{"compound": "2H-TaSe₂", "space_group": "P6₃/mmc", "system": "Sb substitutional on Ta (Sb_Ta), 1 of 8 replaced", "method": "mBEEF", "remark": "doubtful: the cells may differ in a second way, such as a distortion that only some of them made, so their differences needn't come from the stated change", "DOS within ~0.4 eV of EF [states/eV per atom]": 0.535}
{"compound": "B1 La1 N1 Pt1", "space_group": "P4/nmm", "method": "r²SCAN", "shortest B–N bond length [angstrom]": 1.44, "shortest Pt–B bond length [angstrom]": 2.31, "shortest La–N bond length [angstrom]": 2.52}
{"compound": "Ba2TmRuO6", "space_group": "Fm-3m", "method": "r²SCAN", "rms atomic displacement of barium per Cartesian direction at 0 K [angstrom]": 0.036, "rms atomic displacement of thulium per Cartesian direction at 0 K [angstrom]": 0.028, "rms atomic displacement of ruthenium per Cartesian direction at 0 K [angstrom]": 0.028, "rms atomic displacement of oxygen per Cartesian direction at 0 K [angstrom]": 0.060}
{"compound": "K2Tl3InBr6", "space_group": "C2", "system": "+1.5% biaxial strain in the (001) plane, other dimensions held", "method": "GGA-PBEsol", "static dielectric constant ε0": 17.8}